Calculated properties

With r²SCAN, we obtain for VIn₁₅ (space group Fmm2, No. 42) (middle one of the dopant pairs) a shortest distance between the two V atoms of 5.099 Å.